Calculated properties

According to r2SCAN+rVV10, Ge5Te6 in R-3m (biaxially strained by +2% in the (0001) plane) has a DOS within ~0.4 eV of E_F of 0.466 states/eV per atom, a strain energy of 4.833 meV atom⁻¹ and a mean in-plane stress (negative in compression) of 1.292 GPa.

According to TASK, In2Ba3O5Cl2 in I4/mmm has a calculated offset of the lowest direct gap above the band gap from the TASK meta-GGA of 0.82 eV.

According to DFT-r2SCAN, Ti2Fe2CoRhGa2 in P-4m2 has a relative change in magnetic moment per unit volumetric strain, (dM/M)/(dV/V) of 15.7 and a bulk modulus of 194 GPa.

According to DFT-r2SCAN, SrZnHf2N4 in Cmcm has a ΔE_f of -1.42 eV/atom.

According to DFT-r2SCAN, intermetallic Ba3Sn5 in Cmcm has a N(E_F) of 0.46 per eV per atom.

At the DFT-r2SCAN level, intermetallic Th5Sn3 in P63/mcm shows a Sn 5p orbital occupancy per atom of 2.7 and a Sn 5p-band center vs. E_F (occupied states) of -2.06 eV.

At the r2SCAN+rVV10 with HSE06 band edges level, P-3m1 MgBe2N2(10-11) on I-42m Cu2CdGeTe4(103) shows a valence-band edge of MgBe2N2 above that of Cu2CdGeTe4 of -0.682 eV and a conduction-band edge of MgBe2N2 above that of Cu2CdGeTe4 of 4.22 eV.

At the r2SCAN+SOC level, TiRhAg2 in I4/mmm (at 4.5 GPa) shows a DOS within ~0.2 eV of E_F of 0.411 states/eV per atom.

At the r2SCAN+rVV10 with HSE06 band edges level, Pm-3m LaAlO3(110) on Fd-3m Si(110) shows a valence-band edge of LaAlO3 above that of Si of -4.34 eV and a conduction-band edge of LaAlO3 above that of Si of -0.587 eV. Experiment gives the interface of LaAlO3 with Si a conduction band offset of 2.4 eV (LaAlO3's edge is the higher). Experiment gives the interface of Si with LaAlO3 a valence band offset of 3.1 eV (Si's edge is the higher, film).

According to DFT-r2SCAN, intermetallic Ti3WAu2 in P4/mmm has a ρ of 11.94 g/cm^3, an average nearest-neighbour interatomic distance of 2.763 Å, a lattice parameter a of 3.149 Å, a c-axis lattice parameter of 10.12 Å and an average of the 14 shortest interatomic distances from the Au site of 3.019 Å.

At the DFT-r2SCAN level, Ca5Ge3H in I4/mcm shows a vibrational free energy at 50 K of 41 meV atom⁻¹, a vibrational free energy at 100 K of 37 meV atom⁻¹, a vibrational free energy at 200 K of 18 meV atom⁻¹, a vibrational free energy at 298 K of -11 meV atom⁻¹, a vibrational free energy at 600 K of -140 meV atom⁻¹ and a vibrational free energy at 1000 K of -369 meV atom⁻¹.

At the DFT-r2SCAN level, sodium palladium indium oxide (Na4PdIn3O8) in C2/m shows a magnetic moment per atom of 0.00 μ_B/atom.